r2SCAN+rVV10 run on BaGeO3(001)/AlGaAs2(001) [zincblende (100)] stack finished: work of separation = 0.820 J/m², shortest distance across = 1.92 Å, interface dipole = -2.22 eV
r2SCAN+rVV10 run on Im-3m W(100) on Fm-3m NbC(100) finished: work of separation = 6.40 J/m², shortest distance across = 2.07 Å, contact potential = 0.491 eV
r2SCAN+rVV10 run on BaMoO4(101)/rhombohedral InSe(0001) stack finished: work of separation = 0.23 J/m², shortest distance across = 3.15 Å, interface dipole = -0.26 eV
r2SCAN+rVV10 run on ErMg(111)/PtIn2(111) stack finished: work of separation = 2.61 J/m², shortest distance across = 2.72 Å, contact potential = -1.46 eV